At the r2SCAN level, Ba6Zn2Ga (space group Immm) shows an electrons outside the atoms per formula unit of 0.36. According to HSE06, InPF6 (space group Pa-3) has a calculated band gap of 6.05 eV. At the HSE06+D3(BJ) level, C10H24Cu2N4O8 (space group P-1) (at 4 GPa) (remark: not the ground state; doubtful) shows an electron effective mass of 6.22 electron masses. At the r2SCAN level, NaBaSc(BO3)2 (space group R-3) shows a nearest neighbours (B–O) of 1.37 Å, a nearest neighbours (Sc–O) of 2.09 Å, a nearest neighbours (Na–O) of 2.39 Å and a nearest neighbours (Ba–O) of 2.78 Å. According to HSE06, CsNaHgS2 (space group I-4m2) has a density of 4.910 g/cm³, a mean distance to the nearest neighbour of 2.890 Å, a lattice constant a of 4.443 Å, a lattice constant c of 14.41 Å and a mean distance from the S site to its 4 nearest neighbours of 2.664 Å. At the SevenNet-l3i5 (machine-learned potential) level, Y3Co2In3 (space group P-62m) shows an elastic constant C44 of 27.26 GPa, a Poisson's ratio (Hill average) of 0.366, a longitudinal speed of sound in a polycrystal of 3.764 km/s, a transverse speed of sound in a polycrystal of 1.728 km/s and an elastic Debye temperature of 206.2 K. At the r2SCAN+rVV10 level, MgCr2Te4 (space group Fd-3m) (at 600 K) shows a lattice thermal conductivity of 3.8 W/(m K), an isotopically pure lattice thermal conductivity of 3.9 W/(m K), a lattice thermal conductivity in 100 nm grains of 2.3 W/(m K), a lattice thermal diffusivity of 2.6 mm²/s, an isochoric heat capacity of 1.48 MJ/(m³ K) and a heat capacity weighted anharmonic linewidth percent of frequency of 1.5. At the r2SCAN with HSE06 band edges level, Cl_O in HfOS (space group P2_13) shows a unpaired electrons (charge +1) of 0.00 and a unpaired electrons (charge 0) of 1.